Calculated properties

CsCd₄P₂Bi [C2/m] was studied in PET-OMAD-S (machine-learned potential), where its cell volume V (16 atoms) equals 449.8 Å³. GdHfH₄ [P4/mmm] was studied in r2SCAN, where its cell volume V (6 atoms) equals 61.20 Å³. HgCdSeTe [P-4m2] was studied in r2SCAN, where its cell volume V (8 atoms) equals 258.2 Å³ and its volume per atom equals 32.28 Å³. Within r2SCAN, LuTl₃ [Pm-3m] is found to have a cell volume V (Z = 1) of 103.3 Å³ and a volume per atom of 25.82 Å³. Within PBEsol, copper manganese tin selenide [Pmm2] is found to have a cell volume V of 189.5 Å³ and a number of atoms in the cell of 8. Mo2RuAl9 [P312] was studied in r2SCAN+SOC, where its cell volume V equals 178.6 Å³, its number of atoms in the cell equals 12 and its volume per atom equals 14.89 Å³. Within PBEsol, Ca₃MgO₁₂ [C2] is found to have a cell volume V of 360.2 Å³, a number of atoms in the cell of 32 and a volume per atom of 11.26 Å³. TaNb₂VC₂ [Cm] was studied in PBE, where its cell volume V (12 atoms) equals 160.5 Å³.